Calculated properties

formula; space group; case; theory; remark; result
R-3m molybdenum diboride (10-14)/P63mc zinc sulfide (10-10) [4H polytype] junction; -; -; r²SCAN+rVV10; this method failed a lab check: work of separation; work of separation 1.15 J/m²
BaInBi4; F-43m; -; r²SCAN+rVV10; -; "interband ε2 (3 eV) 12; interband ε2 (5 eV) 4.4"
spodiosite-type Ca2(AsO4)Cl; -; -; DFT (r2SCAN); -; "mean on site force constant (Ca) 105 N/m; mean on site force constant (As) 821 N/m; mean on site force constant (O) 255 N/m; mean on site force constant (Cl) 55 N/m"
tetragonal Ti2FePtSb2 (titanium iron platinum antimonide); I-42d; point defect O_Sb; r²SCAN with HSE06 band edges; -; "zero phonon line (hole capture at charge -1) 0.85 eV; relaxation energy (hole capture at charge -1) 0.11 eV; mean phonon energy (hole capture at charge -1) 27 meV; emission peak if radiative (hole capture at charge -1) 0.74 eV"